Q: What does PET-OMAD-S (machine-learned potential) give for orthorhombic TiTaAl2 (Pmmm)?
A: The lowest optical phonon at the zone centre (negative if imaginary) is 85.77 cm⁻¹, the mean linear thermal expansion coefficient at 300 K is 8.029 10⁻⁶/K, the mean Grüneisen parameter at 300 K is 1.327, the heat capacity at constant pressure at 300 K is 90.56 J/(mol K) and the entropy at 298.15 K is 104.56 J/(mol K).

Task: estimate the PBEsol+DMFT result for trigonal Nb2MoS2Se4 (P3m1) (+1.2% uniaxial strain along [11-20]).
Answer: electronic heat capacity coefficient γ 15.876 mJ/(mol K²)

Q: What does r²SCAN+rVV10 give for monoclinic BiZr2Se6 (C2/m)?
A: The energy above hull is 100 meV/atom, the cohesive energy is 4.50 eV/atom, the states at Fermi level is 0.29 per eV per atom, the unenhanced Sommerfeld coefficient is 6.21 mJ/(mol K²), the density is 5.94 g/cm³ and the formation energy with spin-orbit coupling is -1.054 eV/atom.

Q: What does r²SCAN give for hexagonal Zr6FeSi2 (P-62m)?
A: The energy above hull is 101 meV/atom, the cohesive energy is 5.83 eV/atom, the states at Fermi level is 0.94 per eV per atom, the unenhanced Sommerfeld coefficient is 19.89 mJ/(mol K²) and the density is 6.24 g/cm³.

Task: estimate the PBEsol+DMFT result for MgLaNi2P2 (P-3m1).
Answer: electronic heat capacity coefficient γ 7.440 mJ/(mol K²)

Q: What does PBEsol+DMFT give for the (010) surface plane of monoclinic Ta3Mo (P2_1/m) (9.2 Å film)?
A: The electronic heat capacity coefficient γ is 8.588 mJ/(mol K²).

Q: What does r²SCAN+rVV10 give for melt-quenched amorphous 70SiO2·30ZnO (remark: a learned potential made the glass)?
A: The vibrational entropy at 300 K is 2.00 k_B per atom and the zero-point energy is 94.0 meV/atom.

Q: What does PBEsol+DMFT give for tetragonal SrRhO (P4_2/mmc)?
A: The electronic heat capacity coefficient γ is 12.555 mJ/(mol K²).

Q: What does r²SCAN+rVV10 give for monoclinic Cs2NiP2S6 (P2_1/c)?
A: The isochoric heat capacity (50 K) is 88 J/(mol K), the isochoric heat capacity (100 K) is 154 J/(mol K), the isochoric heat capacity (200 K) is 213 J/(mol K), the isochoric heat capacity (298 K) is 240 J/(mol K), the isochoric heat capacity (600 K) is 264 J/(mol K) and the isochoric heat capacity (1000 K) is 271 J/(mol K).

In the lab, SiC (phase not stated) shows a standard entropy of 16.61 J/(mol K) (298.15 K).
Q: What does PBEsol give for 4H-SiC (P63mc) (started as P63mc)?
A: The entropy at 298.15 K is 17.250 J/(mol K).

Q: What does PBEsol+DMFT give for the (100) surface plane of monoclinic PtNi2 (C2/m) (3.9 Å film)?
A: The electronic heat capacity coefficient γ is 61.35 mJ/(mol K²).

Task: estimate the r²SCAN result for rhombohedral CaNiGaSi (R3m).
Answer: energy above hull 100 meV/atom, cohesive energy 4.09 eV/atom, states at Fermi level 0.38 per eV per atom, unenhanced Sommerfeld coefficient 3.60 mJ/(mol K²) and density 4.44 g/cm³

Q: What does r²SCAN+rVV10 give for CaPb2As2 (R-3m)?
A: The energy above hull is 0.0 meV/atom, the cohesive energy is 3.56 eV/atom, the states at Fermi level is 0.018 per eV per atom, the unenhanced Sommerfeld coefficient is 0.20 mJ/(mol K²), the density is 7.06 g/cm³ and the formation energy with spin-orbit coupling is -0.613 eV/atom.

Task: estimate the PBEsol+DMFT result for Ti2AgAl8 (P4/mmm).
Answer: electronic heat capacity coefficient γ 11.13 mJ/(mol K²)

Task: estimate the r²SCAN result for NbCoRu (C2/m).
Answer: energy above hull 104 meV/atom, cohesive energy 5.92 eV/atom, states at Fermi level 0.69 per eV per atom, unenhanced Sommerfeld coefficient 4.86 mJ/(mol K²) and density 9.98 g/cm³

Task: estimate the r²SCAN result for rhombohedral Ca3PdAg8 (R3m).
Answer: energy above hull 70 meV/atom, cohesive energy 3.00 eV/atom, states at Fermi level 0.42 per eV per atom, unenhanced Sommerfeld coefficient 11.9 mJ/(mol K²) and density 7.31 g/cm³